* tetragonal SrMnGe in No. 129: r²SCAN+rVV10 mean Sr on-site force constant 72 N/m, mean Mn on-site force constant 90 N/m, mean Ge on-site force constant 98 N/m
* orthorhombic Ba₂GeO₄ (dibarium germanate) in No. 62: r2SCAN mean Ba on-site force constant 98 N/m, mean Ge on-site force constant 558 N/m, mean O on-site force constant 183 N/m
* triclinic ScZrV₂O₆ in No. 1: r²SCAN+U mean Sc on-site force constant 237 N/m, mean Zr on-site force constant 318 N/m, mean V on-site force constant 264 N/m, mean O on-site force constant 193 N/m
* Ag2Al2Te3Se in C2: r²SCAN+rVV10 mean Ag on-site force constant 50 N/m, mean Al on-site force constant 143 N/m, mean Te on-site force constant 124 N/m, mean Se on-site force constant 127 N/m